First-principles data

TaSiGe2 in P-4m2; PET-OMat-S (machine-learned potential); volume of the conventional unit cell: 93.40 Å³; number of formula units Z: 1
Ni2O6Te in No. 149; DFT-PBE; volume of the conventional unit cell: 94.32 Å³; number of atoms in the cell: 9
RuCo2NiAl4 in P4/mmm; PET-OMat-S (machine-learned potential); volume of the conventional unit cell: 98.16 Å³; number of formula units Z: 1
O4TiW in No. 65; PET-OMat-S (machine-learned potential) (remark: doubtful: it relaxed to a cell whose proportions differ from the given one's by over 8%); volume of the conventional unit cell (12 atoms): 138.4 Å³; volume per atom: 11.54 Å³
barium hexafluorostannate in No. 166; vdW-DF2; volume of the conventional unit cell (hexagonal axes, Z = 3): 386.5 Å³
BaMo4O16Sb2 in No. 15; r2SCAN+rVV10; volume of the conventional unit cell: 1334 Å³; number of formula units Z: 4
ε-ditungsten carbide; DFT-PBEsol; volume of the conventional unit cell: 111.3 Å³; number of formula units Z: 3
CaO8P2Ti in No. 12; DFT (r2SCAN); volume of the conventional unit cell (24 atoms): 292.4 Å³
Al3Se2 in R-3m; DFT (r2SCAN); volume of the conventional unit cell (hexagonal axes, 15 atoms): 297.4 Å³
pyrite-type platinum dibismuthide in No. 205; DFT-PBE; volume of the conventional unit cell: 318.9 Å³; number of formula units Z: 4; volume per atom: 26.57 Å³
Tl2Ni(SO4)2·6H2O in P21/c; r2SCAN+U; volume of the conventional unit cell: 667.7 Å³; number of formula units Z: 2
In2CN in P4/mmm; DFT-PBE; volume of the conventional unit cell: 54.24 Å³; number of formula units Z: 1; volume per atom: 13.56 Å³
AuCuPdSn in No. 25; PET-OMat-S (machine-learned potential); volume of the conventional unit cell: 134.3 Å³; number of atoms in the cell: 8
BaF5La in No. 15; r2SCAN+U; volume of the conventional unit cell (28 atoms): 462.6 Å³
Al2B3 in No. 166; DFT (r2SCAN); volume of the conventional unit cell (hexagonal axes, 60 atoms): 557.4 Å³
C7Ta3Ti2V2 in No. 166; DFT-PBEsol; volume of the conventional unit cell (hexagonal axes): 421.8 Å³; number of atoms in the cell: 42
CrMoO6Sr2 in No. 123; DFT (LDA) (remark: not the ground state); volume of the conventional unit cell (10 atoms): 114.2 Å³
Y3In3SeS5 in Cm; DFT (r2SCAN) (remark: doubtful: this method may have relaxed the cell to another structure than the given one); volume of the conventional unit cell: 662.7 Å³; number of atoms in the cell: 24; volume per atom: 27.61 Å³
Ge3O8Si in No. 156; DFT-PBE; volume of the conventional unit cell: 248.4 Å³; number of formula units Z: 1
BiGaZrO5 in Cc; r2SCAN+rVV10; volume of the conventional unit cell: 404.8 Å³; number of atoms in the cell: 32; volume per atom: 12.65 Å³
bismuth selenoiodide in No. 11; r2SCAN+D3(BJ); volume of the conventional unit cell: 216.2 Å³; number of formula units Z: 2
ClGdH2 in No. 166; r2SCAN+rVV10; volume of the conventional unit cell (hexagonal axes): 355.9 Å³; number of formula units Z: 6; volume per atom: 14.83 Å³
CaSnTi2O6 in P4/mmm; PBEsol+U; volume of the conventional unit cell: 118.4 Å³; number of formula units Z: 1; volume per atom: 11.84 Å³
Al2C6Cl10N2S4 in No. 2; r2SCAN+rVV10; volume of the conventional unit cell (24 atoms): 518.2 Å³
Cu2Pt3 in No. 164; AM05; volume of the conventional unit cell (5 atoms): 72.87 Å³; volume per atom: 14.57 Å³
o-dysprosium manganite; DFT (r2SCAN); volume of the conventional unit cell (Z = 4): 224.4 Å³; volume per atom: 11.22 Å³
Al16Ni3Y4 in No. 123; DFT (r2SCAN); volume of the conventional unit cell: 401.6 Å³; number of atoms in the cell: 23
H2MgO5P2 in No. 6; DFT-PBE; volume of the conventional unit cell: 445.4 Å³; number of formula units Z: 2
CaHgO2 in No. 194; DFT (r2SCAN); volume of the conventional unit cell: 138.3 Å³; number of atoms in the cell: 8
Au2KLaSb2 in No. 194; DFT (r2SCAN); volume of the conventional unit cell (Z = 2): 354.5 Å³
STO in No. 99; SevenNet-0+D3(BJ) (machine-learned potential); volume of the conventional unit cell: 60.17 Å³; number of atoms in the cell: 5
O6PbSnSr2 in No. 225; DFT-PBEsol; volume of the conventional unit cell: 566.7 Å³; number of formula units Z: 4; volume per atom: 14.17 Å³